I2 K4 Mn1 O3 [C2/m] | r2SCAN+rVV10 | magnetic moment 0.00 μB/formula unit
As8 Bi7 Nb1 S24 [P1] | r2SCAN+rVV10 | magnetic moment per formula unit 0.00 μB
Fe1 Ni7 [Fm3̄m] | DFT-LDA | total magnetic moment 6.86 μB/formula unit
Zr2Ni2Rh4B [I4/mmm] | r2SCAN meta-GGA | net magnetic moment 0.38 μB per formula unit
Mn4CoNiCu2Sb4 [I-42m] | GGA-PBEsol (remark: another spin order may be lower) | total magnetic moment per formula unit 16.83 μB
C4 Nb3 Ti1 [Cmmm] | r2SCAN meta-GGA | total spin moment 0.00 μB per formula unit
Cs2 Fe1 O4 [Pnma] | r2SCANh (remark: the magnetic order is undecided) | total magnetic moment 0.00 μB/formula unit
Cd1 Ni1 O2 [Pmmm] | r2SCAN meta-GGA | magnetic moment 0.00 μB per formula unit
Cr1 O4 Rb1 Y1 [P4/nmm] | r2SCAN meta-GGA | total spin moment 0.00 μB per formula unit
LuCuS2 [Pnma] | HSE06 hybrid DFT | total magnetic moment per formula unit 0.00 μB
CuVO3 [R-3c] | r2SCAN meta-GGA | total magnetic moment 0.00 μB per formula unit
H2 O2 V1 [P3̄m1] | r2SCAN+rVV10 | magnetic moment per formula unit 0.00 μB